DFT results

## gallium(II) sulfide (C2/m), 2D form, 2 layers
r2SCAN+D3(BJ) results
cleavage energy E_cl: 0.3 J/m²

## MoWTa2O11 (R3m), 2D form, 1 layer
r2SCAN+rVV10 results
cleavage energy E_cl: 0.5 J/m²

## Mn2PbI6 (C2/m), 2D form, 2 layers
HSE06+D3 results
cleavage energy E_cl: 0.1 J/m²

## ZnS2C2O6F6 (R-3), 2D form, 2 layers
HSE06+D3 results
cleavage energy E_cl: 0.1 J/m²